Simulation summary

We ran r2SCAN on Ni2SnP in Pnma and found that its partial DOS of Ni 3d states at EF per eV and Ni atom is 0.31, its partial DOS of Sn 5s states at EF per eV and Sn atom is 0.039, its partial DOS of Sn 5p states at EF per eV and Sn atom is 0.21 and its partial DOS of P 3p states at EF per eV and P atom is 0.23.
We ran r2SCAN on La2Ni4PdP3 in P-4m2 and found that its partial DOS of La 5d states at EF per eV and La atom is 0.48, its partial DOS of La 4f states at EF per eV and La atom is 0.096, its partial DOS of Ni 3d states at EF per eV and Ni atom is 0.79, its partial DOS of Pd 4d states at EF per eV and Pd atom is 0.37 and its partial DOS of P 3p states at EF per eV and P atom is 0.41.
When the barium zinc gallium silicide BaZnGa2Si in Imm2 is calculated with r2SCAN, the partial DOS of Ba 5d states at EF per eV and Ba atom is 0.16, the partial DOS of Zn 3d states at EF per eV and Zn atom is 0.008, the partial DOS of Ga 4s states at EF per eV and Ga atom is 0.038, the partial DOS of Ga 4p states at EF per eV and Ga atom is 0.20 and the partial DOS of Si 3p states at EF per eV and Si atom is 0.20.
We ran r2SCAN on intermetallic NiPt6Ag in P4/mmm and found that its partial DOS of Ni 3d states at EF per eV and Ni atom is 1.17, its partial DOS of Pt 5d states at EF per eV and Pt atom is 0.84 and its partial DOS of Ag 4d states at EF per eV and Ag atom is 0.089.
When the manganese indium tin selenide MnInSn2Se5 in Cmc21 is calculated with r2SCAN+rVV10, the partial DOS of Mn 3d states at EF per eV and Mn atom is 0.17, the partial DOS of In 5s states at EF per eV and In atom is 0.003, the partial DOS of In 5p states at EF per eV and In atom is 0.006, the partial DOS of Sn 5s states at EF per eV and Sn atom is 0.075, the partial DOS of Sn 5p states at EF per eV and Sn atom is 0.048 and the partial DOS of Se 4p states at EF per eV and Se atom is 0.17.
When Cu3SiSeS3 in Cm is calculated with r2SCAN, the partial DOS of Cu 3d states at EF per eV and Cu atom is 0.92, the partial DOS of Si 3p states at EF per eV and Si atom is 0.052, the partial DOS of Se 4p states at EF per eV and Se atom is 1.07 and the partial DOS of S 3p states at EF per eV and S atom is 0.70.
When the palladium indium telluride Pd8InTe2 in C2/m is calculated with r2SCAN, the partial DOS of Pd 4d states at EF per eV and Pd atom is 0.30, the partial DOS of In 5s states at EF per eV and In atom is 0.13, the partial DOS of In 5p states at EF per eV and In atom is 0.18, the partial DOS of Te 5s states at EF per eV and Te atom is 0.041 and the partial DOS of Te 5p states at EF per eV and Te atom is 0.47.
We ran r2SCAN on intermetallic VFe4Ga in C2/m and found that its partial DOS of V 3d states at EF per eV and V atom is 0.75, its partial DOS of Fe 3d states at EF per eV and Fe atom is 0.52, its partial DOS of Ga 4s states at EF per eV and Ga atom is 0.061 and its partial DOS of Ga 4p states at EF per eV and Ga atom is 0.17.